cesium potassium sodium arsenide (CsKNaAs) in F4̄3m
functional: DFT-r2SCAN
D_calc: 3.51 g/cc
cohesive energy: 1.80 eV atom⁻¹

antiperovskite Li₃OBr
functional: r2SCAN+rVV10
D_calc: 3.18 g/cc
formation energy with respect to competing phases: 34 meV atom⁻¹
cohesive energy: 3.70 eV atom⁻¹